At the r2SCAN + spin-orbit coupling level, Mg3Sb2 (P-3m1) (remark: The undoped crystal's own electrons and holes change the coefficient by 10 μV/K or more up to 10¹⁸ per cm³ at 600 K and up to 10¹⁹ at 900 K, and the second set's often at heavier doping and lower temperature too. Those values, of which some even have their sign reversed, hang on the gap, and on giving electrons and holes the same relaxation time. r2SCAN usually makes a gap too narrow. HSE06 gives these bands a gap of 0.48 eV) shows a σ/τ (undoped, 300 K) of 0.00024 ×10¹⁸ per Ω m s, a σ/τ (undoped, 600 K) of 0.072 ×10¹⁸ per Ω m s and a σ/τ (undoped, 900 K) of 0.62 ×10¹⁸ per Ω m s.
At the r2SCAN + spin-orbit coupling level, Cu2LaO2Te2Y (P4mm) shows a σ/τ (undoped, 900 K) of 0.0023 ×10¹⁸ per Ω m s.
According to r2SCAN + spin-orbit coupling, Ca3Ga2As4 (Pnnm) (remark: The undoped crystal's own electrons and holes change the coefficient by 10 μV/K or more up to 10¹⁸ per cm³ at 600 K and up to 10¹⁹ at 900 K, and the second set's often at heavier doping and lower temperature too. Those values, of which some even have their sign reversed, hang on the gap, and on giving electrons and holes the same relaxation time. r2SCAN usually makes a gap too narrow. HSE06 gives these bands a gap of 0.77 eV) has an undoped electrical conductivity over relaxation time along the a axis at 300 K of 3.3e-05 ×10¹⁸ per Ω m s, an undoped electrical conductivity over relaxation time along the a axis at 600 K of 0.012 ×10¹⁸ per Ω m s, an undoped electrical conductivity over relaxation time along the a axis at 900 K of 0.12 ×10¹⁸ per Ω m s, an undoped electrical conductivity over relaxation time along the b axis at 300 K of 1.6e-05 ×10¹⁸ per Ω m s, an undoped electrical conductivity over relaxation time along the b axis at 600 K of 0.0080 ×10¹⁸ per Ω m s and an undoped electrical conductivity over relaxation time along the b axis at 900 K of 0.087 ×10¹⁸ per Ω m s.
At the r2SCAN + spin-orbit coupling level, CuLaSSrTe2 (Cmcm) (remark: The undoped crystal's own electrons and holes change the coefficient by 10 μV/K or more up to 10¹⁸ per cm³ at 900 K, and the second set's often at heavier doping and lower temperature too. Those values hang on the gap, and on giving electrons and holes the same relaxation time. r2SCAN usually makes a gap too narrow. HSE06 gives these bands a gap of 1.07 eV) shows a σ/τ (undoped, 600 K) of 0.0011 ×10¹⁸ per Ω m s and a σ/τ (undoped, 900 K) of 0.032 ×10¹⁸ per Ω m s.
At the r2SCAN + spin-orbit coupling level, ordered CaHf0.5Zr0.5N2 (P2/m) (remark: The undoped crystal's own electrons and holes change the coefficient by 10 μV/K or more up to 10¹⁸ per cm³ at 900 K, and the second set's often at heavier doping and lower temperature too. Those values hang on the gap, and on giving electrons and holes the same relaxation time. r2SCAN usually makes a gap too narrow. HSE06 gives these bands a gap of 1.37 eV) shows an undoped electrical conductivity over relaxation time along the best-conducting direction at 600 K of 0.0027 ×10¹⁸ per Ω m s, an undoped electrical conductivity over relaxation time along the best-conducting direction at 900 K of 0.071 ×10¹⁸ per Ω m s, a σ2/τ (undoped, 600 K) of 0.0026 ×10¹⁸ per Ω m s, a σ2/τ (undoped, 900 K) of 0.069 ×10¹⁸ per Ω m s, a smallest principal value of intrinsic σ/τ at 600 K of 0.0020 ×10¹⁸ per Ω m s and a smallest principal value of intrinsic σ/τ at 900 K of 0.055 ×10¹⁸ per Ω m s.
According to r2SCAN + spin-orbit coupling, orthorhombic CaO3Pb (remark: The undoped crystal's own electrons and holes change the coefficient by 10 μV/K or more up to 10¹⁸ per cm³ at 900 K, and the second set's often at heavier doping and lower temperature too. Those values hang on the gap, and on giving electrons and holes the same relaxation time. r2SCAN usually makes a gap too narrow. HSE06 gives these bands a gap of 1.70 eV) has a σ/τ (undoped, 900 K) of 0.0059 ×10¹⁸ per Ω m s.
According to r2SCAN + spin-orbit coupling, AgF4LiO4V2 (P2/c) (remark: The holes are so heavy that they may hop rather than move in bands, which the calculation assumes) has a σ/τ (undoped, 900 K) of 3.7e-05 ×10¹⁸ per Ω m s.
According to HSE06 + spin-orbit coupling, ordered Sr0.5Ca1.5Si (Pmc2_1) has an undoped electrical conductivity over relaxation time along the a axis at 600 K of 0.0032 ×10¹⁸ per Ω m s, an undoped electrical conductivity over relaxation time along the a axis at 900 K of 0.080 ×10¹⁸ per Ω m s, an undoped electrical conductivity over relaxation time along the b axis at 600 K of 0.00085 ×10¹⁸ per Ω m s, an undoped electrical conductivity over relaxation time along the b axis at 900 K of 0.024 ×10¹⁸ per Ω m s, an intrinsic c-axis conductivity per unit relaxation time (σc/τ) at T = 600 K of 0.0021 ×10¹⁸ per Ω m s and an intrinsic c-axis conductivity per unit relaxation time (σc/τ) at T = 900 K of 0.049 ×10¹⁸ per Ω m s.
At the r2SCAN + spin-orbit coupling level, BeCu2GeTe4 (I-4) (remark: The undoped crystal's own electrons and holes change the coefficient by 10 μV/K or more up to 10¹⁹ per cm³ at 300 K, up to 10²⁰ at 600 K and up to 10²⁰ at 900 K, and the second set's often at heavier doping and lower temperature too. Those values, of which some even have their sign reversed, hang on the gap, and on giving electrons and holes the same relaxation time. r2SCAN usually makes a gap too narrow. HSE06 gives these bands a gap of 0.52 eV) shows a σ/τ (undoped, 300 K) of 0.61 ×10¹⁸ per Ω m s, a σ/τ (undoped, 600 K) of 2.4 ×10¹⁸ per Ω m s and a σ/τ (undoped, 900 K) of 5.0 ×10¹⁸ per Ω m s.
At the r2SCAN + spin-orbit coupling level, As4Se7Sn (P-3m1) (remark: The undoped crystal's own electrons and holes change the coefficient by 10 μV/K or more up to 10¹⁸ per cm³ at 300 K, up to 10¹⁹ at 600 K and up to 10²⁰ at 900 K, and the second set's often at heavier doping and lower temperature too. Those values, of which some even have their sign reversed, hang on the gap, and on giving electrons and holes the same relaxation time. r2SCAN usually makes a gap too narrow. HSE06 gives these bands a gap of 0.42 eV) shows a σ/τ (undoped, 300 K) of 0.0091 ×10¹⁸ per Ω m s, a σ/τ (undoped, 600 K) of 0.34 ×10¹⁸ per Ω m s and a σ/τ (undoped, 900 K) of 1.3 ×10¹⁸ per Ω m s.
At the HSE06 + spin-orbit coupling level, Bi2Ni4Sb2Zr3 (I-42m) shows an undoped electrical conductivity over relaxation time along the a axis at 300 K of 3e-05 ×10¹⁸ per Ω m s, an undoped electrical conductivity over relaxation time along the a axis at 600 K of 0.027 ×10¹⁸ per Ω m s, an undoped electrical conductivity over relaxation time along the a axis at 900 K of 0.34 ×10¹⁸ per Ω m s, an intrinsic c-axis conductivity per unit relaxation time (σc/τ) at T = 300 K of 1.4e-05 ×10¹⁸ per Ω m s, an intrinsic c-axis conductivity per unit relaxation time (σc/τ) at T = 600 K of 0.016 ×10¹⁸ per Ω m s and an intrinsic c-axis conductivity per unit relaxation time (σc/τ) at T = 900 K of 0.23 ×10¹⁸ per Ω m s.
At the r2SCAN + spin-orbit coupling level, Ba2Cu2F2STe (P4mm) shows an undoped electrical conductivity over relaxation time along the a axis at 900 K of 0.0012 ×10¹⁸ per Ω m s and an intrinsic c-axis conductivity per unit relaxation time (σc/τ) at T = 900 K of 0.00015 ×10¹⁸ per Ω m s.